Au1 Ga3 Sr2 Zn4 [P-4m2]
functional: r2SCAN
R(450 nm): 54 %
R(550 nm): 65 %
R(633 nm): 64 %
R(650 nm): 63 %

alpha-quartz GeO2 [P3121], defect pair of an O-site vacancy and Si incorporated on the Ge sublattice
functional: HSE06
total magnetization for charge state q = 0: 0 μ_B